Computed values

At the r²SCAN level, Ag3BSe4 in Pmn21 shows an E_hull of 86 meV per atom, an E_coh per atom of 3.18 eV per atom, an electronic density of states at the Fermi level N(EF) of 0.72 per eV per atom, a band value of the electronic specific heat coefficient of 13.60 mJ/(mol K²) and a mass density of 6.09 g cm⁻³.
According to r²SCAN, Al8Au3Ca3 in C2/m has an E_hull of 49 meV per atom, an E_coh per atom of 3.75 eV per atom, an electronic density of states at the Fermi level N(EF) of 0.27 per eV per atom, a band value of the electronic specific heat coefficient of 9.1 mJ/(mol K²), a mass density of 5.66 g cm⁻³ and an E_form (SOC) of -0.534 eV per atom.